Calculated properties

With r2SCAN, we obtain for Zr₂LaKO₆ (C2/m) a volume of the conventional unit cell of 380.1 Å³, a number of atoms in the cell of 20 and a volume per atom of 19.01 Å³.
Calculations on TaMg₂Cu₃O₆ (C2/m) with r2SCAN+U yield a unit cell volume (24 atoms) of 283.4 Å³.
Calculations on SiSb (P6̄m2) with PBEsol yield a unit cell volume of 42.51 Å³ and a number of formula units Z of 1.
With r2SCAN+D4, we obtain for CdBiO₂Cl (P4mm) a unit-cell volume of 100.5 Å³, a number of formula units Z of 1 and a volume per atom of 20.11 Å³.
Calculations on Hf₆C₅ (C2/m) with r2SCAN yield a conventional cell volume (Z = 2) of 300.3 Å³.
With HSE06, we obtain for ordered Cd₀.₂₅Hg₀.₅Zn₀.₂₅S (I4̄2m) a volume of the unit cell (16 atoms) of 387.0 Å³.
With r2SCAN+rVV10, we obtain for Mg3ZnTe4 (I-42m) a conventional cell volume of 512.6 Å³ and a number of atoms in the cell of 16.
With r2SCAN+U+rVV10, we obtain for CrVTeBr3 (Pmc21) a conventional cell volume (12 atoms) of 310.8 Å³.
Calculations on B2 nickel monoaluminide with r2SCAN yield a cell volume V (Z = 1) of 23.48 Å³.
With PBEsol, we obtain for SrSb₃ (Pm3̄m) a unit-cell volume of 111.2 Å³ and a number of atoms in the cell of 4.
With SevenNet-0 (machine-learned potential), we obtain for PuOF (plutonium oxyfluoride) (P4/nmm) a conventional cell volume of 90.78 Å³ and a number of atoms in the cell of 6.
Calculations on CeY2Cd9 (Immm) with PBEsol yield a volume of the unit cell of 531.4 Å³ and a number of atoms in the cell of 24.
With r2SCAN, we obtain for Au₂AgCuBa₄O₈ (I4/mmm) a volume of the conventional unit cell of 561.9 Å³ and a number of atoms in the cell of 32.
With revPBE+D3, we obtain for B20 osmium monosilicide a unit-cell volume (8 atoms) of 104.6 Å³.
With r2SCAN+rVV10, we obtain for Rh₂Mn₂MgP₄ (Cmcm) a unit cell volume of 536.8 Å³, a number of formula units Z of 4 and a volume per atom of 14.91 Å³.
With r2SCAN, we obtain for WMg₂O₅ (Cmcm) a volume of the unit cell (Z = 4) of 382.9 Å³.
With PET-OMat-S (machine-learned potential), we obtain for SnMn₃Sc₈N₂ (Amm2) a unit-cell volume of 536.9 Å³, a number of formula units Z of 2 and a volume per atom of 19.18 Å³.
With PET-OMat-S (machine-learned potential), we obtain for WNb₄CN₄ (P3m1) a volume of the unit cell (10 atoms) of 110.8 Å³ and a volume per atom of 11.08 Å³.
With HSE06+D3(BJ), we obtain for BiPTe₂I₂ (Pm) a cell volume of 194.2 Å³, a number of atoms in the cell of 6 and a volume per atom of 32.36 Å³.
Calculations on La2Au6Sn (P-3m1) with r2SCAN yield a cell volume (9 atoms) of 203.9 Å³ and a volume per atom of 22.66 Å³.
Calculations on ZrGa₂AgO₆ (Pc) with r2SCAN yield a volume of the conventional unit cell of 916.8 Å³ and a number of formula units Z of 8.
Calculations on Sn₂ZnMgO₆ (R3) with MACE-MPA-0 (machine-learned potential) yield a cell volume (hexagonal axes) of 353.8 Å³ and a number of formula units Z of 3.
Calculations on Ta (Fm-3m) with spline MEAM (force field) yield a unit cell volume of 77.80 Å³ and a number of atoms in the cell of 4.
Calculations on Sn₂KCs₂F₇ (C2/m) with r2SCAN yield a unit-cell volume of 541.4 Å³ and a number of formula units Z of 2.